## trigonal Sc4TiMnPt6 (space group P-3m1)
r²SCAN results
cell volume V (12 atoms): 207.1 Å³

## rhombohedral Pb3Bi2Te2Se4 (space group R-3m)
r²SCAN+rVV10 results
cell volume V (hexagonal axes): 1017 Å³
number of formula units Z: 3